First-principles data

With r2SCAN, we obtain for Ti₆GeSb₂ [No. 189] an interband ε2 at 0.5 eV of 50, an interband ε2 at 0.75 eV of 49, an interband ε2 at 1 eV of 41, an interband ε2 at 1.25 eV of 40, an interband ε2 at 1.5 eV of 35 and an interband ε2 at 2 eV of 14.
Calculations on NdIr₂B₂ [No. 70] with r2SCAN yield an interband ε2 at 0.5 eV of 50, an interband ε2 at 0.75 eV of 23, an interband ε2 at 1 eV of 14, an interband ε2 at 1.25 eV of 9.5, an interband ε2 at 1.5 eV of 9.9 and an interband ε2 at 2 eV of 11.
With r2SCAN, we obtain for Pd₅GeSb [No. 123] an interband ε2 at 0.5 eV of 75, an interband ε2 at 0.75 eV of 57, an interband ε2 at 1 eV of 38, an interband ε2 at 1.25 eV of 30, an interband ε2 at 1.5 eV of 27 and an interband ε2 at 2 eV of 17.
With r2SCAN, we obtain for SrSc₄Au₅ [No. 123] an interband ε2 at 3 eV of 8.0 and an interband ε2 at 5 eV of 6.9.
With r2SCAN, we obtain for YTa₂Fe₂ [No. 139] an interband ε2 at 3 eV of 19 and an interband ε2 at 5 eV of 11.
Calculations on SrAuIn₄ [No. 63] with r2SCAN yield an interband ε2 at 3 eV of 11 and an interband ε2 at 5 eV of 3.0.
With r2SCAN, we obtain for La₅Pb₃P [No. 193] an interband ε2 at 3 eV of 12 and an interband ε2 at 5 eV of 8.4.
Calculations on Mg₂HfIr₃ [No. 65] with r2SCAN yield an interband ε2 at 3 eV of 10 and an interband ε2 at 5 eV of 12.
With r2SCAN, we obtain for La2AgZn3Sn4 [P-4m2] an interband ε2 at 0.5 eV of 46, an interband ε2 at 0.75 eV of 38, an interband ε2 at 1 eV of 39, an interband ε2 at 1.25 eV of 35, an interband ε2 at 1.5 eV of 33 and an interband ε2 at 2 eV of 25.
Calculations on Nb5GaSn2 [I4/mcm] with r2SCAN yield an interband ε2 at 3 eV of 16 and an interband ε2 at 5 eV of 7.9.
With r2SCAN, we obtain for Au₂Zn₈Sn [No. 12] an interband ε2 at 0.5 eV of 181, an interband ε2 at 0.75 eV of 104, an interband ε2 at 1 eV of 63, an interband ε2 at 1.25 eV of 41, an interband ε2 at 1.5 eV of 30 and an interband ε2 at 2 eV of 14.
Calculations on Ce₂SnO₂ [No. 139] with r2SCAN yield an interband ε2 at 0.5 eV of 39, an interband ε2 at 0.75 eV of 44, an interband ε2 at 1 eV of 16, an interband ε2 at 1.25 eV of 15, an interband ε2 at 1.5 eV of 12 and an interband ε2 at 2 eV of 9.1.
With r2SCAN, we obtain for Sc₂Zn₁₆Si [No. 160] an interband ε2 at 0.5 eV of 79, an interband ε2 at 0.75 eV of 55, an interband ε2 at 1 eV of 48, an interband ε2 at 1.25 eV of 36, an interband ε2 at 1.5 eV of 32 and an interband ε2 at 2 eV of 30.
Calculations on CaLaY₂Se₄ [No. 10] with r2SCAN+rVV10 yield an interband ε2 at 0.5 eV of 54, an interband ε2 at 0.75 eV of 12, an interband ε2 at 1 eV of 4.3, an interband ε2 at 1.25 eV of 2.4, an interband ε2 at 1.5 eV of 1.9 and an interband ε2 at 2 eV of 2.3.
Calculations on AuSn [No. 70] with r2SCAN yield an interband ε2 at 3 eV of 7.5 and an interband ε2 at 5 eV of 3.7.
Calculations on LaIrPt [No. 74] with r2SCAN yield an interband ε2 at 0.5 eV of 45, an interband ε2 at 0.75 eV of 31, an interband ε2 at 1 eV of 31, an interband ε2 at 1.25 eV of 38, an interband ε2 at 1.5 eV of 48 and an interband ε2 at 2 eV of 27.
Calculations on Ti₃WNi₂ [No. 123] with r2SCAN yield an interband ε2 at 0.5 eV of 74, an interband ε2 at 0.75 eV of 47, an interband ε2 at 1 eV of 38, an interband ε2 at 1.25 eV of 32, an interband ε2 at 1.5 eV of 27 and an interband ε2 at 2 eV of 24.
Calculations on Hf₅NbRh₄ [No. 123] with r2SCAN yield an interband ε2 at 3 eV of 11 and an interband ε2 at 5 eV of 13.
With r2SCAN, we obtain for CaMg₂Ga₂ [No. 139] an interband ε2 at 3 eV of 14 and an interband ε2 at 5 eV of 4.7.
Calculations on SrLa₂Au₃ [No. 123] with r2SCAN yield an interband ε2 at 0.5 eV of 53, an interband ε2 at 0.75 eV of 39, an interband ε2 at 1 eV of 27, an interband ε2 at 1.25 eV of 17, an interband ε2 at 1.5 eV of 12 and an interband ε2 at 2 eV of 13.
With r2SCAN, we obtain for Ti₄Ge₂CO [No. 164] an interband ε2 at 3 eV of 12 and an interband ε2 at 5 eV of 13.
Calculations on CrB-type YSi [Cmcm] with r2SCAN yield an interband ε2 at 0.5 eV of 11, an interband ε2 at 0.75 eV of 23, an interband ε2 at 1 eV of 18, an interband ε2 at 1.25 eV of 13, an interband ε2 at 1.5 eV of 12 and an interband ε2 at 2 eV of 15.
With r2SCAN, we obtain for Nb₃Rh [No. 225] an interband ε2 at 3 eV of 20 and an interband ε2 at 5 eV of 14.
Calculations on MgZnBi [No. 12] with r2SCAN+rVV10 yield an interband ε2 at 0.5 eV of 5.8, an interband ε2 at 0.75 eV of 23, an interband ε2 at 1 eV of 23, an interband ε2 at 1.25 eV of 22, an interband ε2 at 1.5 eV of 27 and an interband ε2 at 2 eV of 26.
Calculations on Sc₈P₃NSe₃ [No. 166] with r2SCAN yield an interband ε2 at 3 eV of 8.5 and an interband ε2 at 5 eV of 7.9.
Calculations on Ca₂InSn₅ [No. 55] with r2SCAN yield an interband ε2 at 3 eV of 5.8 and an interband ε2 at 5 eV of 5.1.
Calculations on CeCo2Si2 [I4/mmm] with r2SCAN yield an interband ε2 at 3 eV of 8.8 and an interband ε2 at 5 eV of 7.9.
Calculations on LaPt₂AuSi [No. 129] with r2SCAN yield an interband ε2 at 3 eV of 12 and an interband ε2 at 5 eV of 8.0.
Calculations on MgMnB₄ [No. 65] with r2SCAN yield an interband ε2 at 3 eV of 12 and an interband ε2 at 5 eV of 9.3.
Calculations on Ca₃Mg₉Zn₂ [No. 71] with r2SCAN yield an interband ε2 at 0.5 eV of 108, an interband ε2 at 0.75 eV of 56, an interband ε2 at 1 eV of 40, an interband ε2 at 1.25 eV of 20, an interband ε2 at 1.5 eV of 15 and an interband ε2 at 2 eV of 9.5.
Calculations on V4InGeN2 [P-6m2] with r2SCAN yield an interband ε2 at 3 eV of 14 and an interband ε2 at 5 eV of 11.
Calculations on AuSn3P2 [I4/mmm] with r2SCAN yield an interband ε2 at 0.5 eV of 59, an interband ε2 at 0.75 eV of 49, an interband ε2 at 1 eV of 42, an interband ε2 at 1.25 eV of 49, an interband ε2 at 1.5 eV of 47 and an interband ε2 at 2 eV of 29.